crystal; space group; theory; remark; result
ilmenite NiTiO3; R-3; r²SCAN; in its own antiferromagnetic order; magnetic moment per formula unit 0.00 μB
AgSc2O4H; R-3m; r2SCAN+rVV10; -; total magnetic moment 0.00 μB per formula unit
Mn2SiB2; Cmmm; r²SCAN; -; total magnetic moment 0.00 μB per formula unit
La5V3O7S6; Pmmn; r2SCAN+rVV10; the magnetic order is undecided; net moment per formula unit 4.00 μB
IrNi5; Amm2; LDA; -; net moment 3.58 μB/formula unit
CeAgAs2; P4/nmm; r²SCAN; -; net moment per formula unit 0.00 μB
LiLaPtAs2; P4/nmm; r²SCAN; -; magnetic moment 0.00 μB/formula unit
Ba2Pt; Pnma; r²SCAN; -; net magnetic moment 0.00 μB/formula unit